## V₆BaO₁₁ (space group Cmcm, orthorhombic)
r²SCAN+U results
magnetic moment: 10.00 μB/formula unit

## Be₅Ag₂S₆ (space group P4̄m2, tetragonal)
hybrid DFT (HSE06) results
total magnetic moment: 0.00 μB per formula unit

## TaLaO₄ (space group Cmc2₁, orthorhombic)
DFT (r2SCAN) results
net magnetic moment: 0.00 μB per formula unit

## Al₂AgLiTe₄ (space group I4̄, tetragonal)
DFT (r2SCAN) results
magnetic moment: 0.00 μB per formula unit

## BiIn₂Na (space group Cmcm, orthorhombic)
r²SCAN+rVV10 results
total spin moment: 0.00 μB per formula unit

## Ag₃RbS₂ (space group P3̄m1, trigonal)
DFT (r2SCAN) results
net magnetic moment: 0.00 μB/formula unit

## RuWY₂B₄ (space group Pmn2₁, orthorhombic)
DFT (r2SCAN) results
total spin moment: 0.00 μB per formula unit

## Pd₄CeCa₃ (space group P4/mmm, tetragonal)
DFT (PBEsol) results
remark: another spin order may be lower
magnetic moment per formula unit: 0.57 μB

## ZnCaSiP₂Te (space group R3m, rhombohedral)
DFT (r2SCAN) results
total spin moment: 0.00 μB/formula unit

## AuY₆Te₂ (space group P6̄2m, hexagonal)
r²SCAN+rVV10 results
net magnetic moment: 0.75 μB per formula unit

## Mn₂YGeSi (space group I4mm, tetragonal)
DFT (r2SCAN) results
magnetic moment: 0.00 μB/formula unit

## GaNaSi₃As₂ (space group R3m, rhombohedral)
DFT (r2SCAN) results
net magnetic moment: 0.00 μB per formula unit

## Os₂LuNd₂ (space group Immm, orthorhombic)
DFT (r2SCAN) results
remark: 4f moments left out
net moment m per formula unit: 0.00 μ_B

## Na₆Si₂O₇ (space group R3̄, rhombohedral)
DFT (PBEsol) results
magnetic moment: 0.00 μB/formula unit

## AlAuMn₂ (space group Pmmm, orthorhombic)
DFT (PBE) results
remark: another spin order may be lower
total spin moment: 6.25 μB/formula unit

## HfAgTlSe₃ (space group Cmcm, orthorhombic)
DFT (r2SCAN) results
total spin moment per formula unit: 0.00 μB

## C₁₄H₂₀MnN₂O₁₀ (space group P1̄, triclinic)
mTASK results
total spin moment per formula unit: 5.00 μB

## ScMoRe (space group Imma)
DFT (r2SCAN) results
magnetic moment: 0.00 μB/formula unit

## SnInNi₃ (space group Pnma, orthorhombic)
DFT (PBE) results
total magnetic moment per formula unit: 0.00 μB

## MoTaN₂ (space group P6̄m2, hexagonal)
DFT (r2SCAN) results
total magnetic moment: 0.00 μB/formula unit

## Co₃Ba₃O₈ (space group P2₁, monoclinic)
r²SCAN+U results
total spin moment per formula unit: 0.00 μB

## Cd₂HgZrLi₂ (space group P4/mmm, tetragonal)
DFT (r2SCAN) results
net moment: 0.00 μB/formula unit

## LiTaWO6 (space group P-421m)
hybrid DFT (HSE06) results
total spin moment: 0.00 μB per formula unit

## Ni₇Na₂O₁₄ (space group P1̄, triclinic)
r²SCANh results
total magnetic moment: 0.00 μB per formula unit

## NiClI (space group R3m, rhombohedral)
DFT (r2SCAN) results
remark: other calculations of this phase find no net moment
total spin moment per formula unit: 2.00 μB

## AlCu₂BS₄ (space group I4̄, tetragonal)
DFT (r2SCAN) results
total magnetic moment per formula unit: 0.00 μB

## Hg3Cd8HfSe12 (space group P1)
r²SCAN+rVV10 results
magnetic moment: 0.00 μB/formula unit

## NaAg3Ti4O12 (space group Im-3)
DFT (r2SCAN) results
magnetic moment: 0.00 μB/formula unit

## W2N3 (space group R-3m)
DFT (r2SCAN) results
magnetic moment: 0.00 μB per formula unit

## AlCo₂Cr (space group I4/mmm, tetragonal)
DFT (PBEsol) results
remark: another spin order may be lower
total magnetic moment: 3.0 μB/formula unit

## MgPb₂Se₃ (space group Imm2, orthorhombic)
rev-vdW-DF2 results
net magnetic moment: 0.00 μB per formula unit

## In₂BeMg₃Li₂Te₈ (space group P4̄, tetragonal)
r²SCAN+rVV10 results
total spin moment: 0.00 μB/formula unit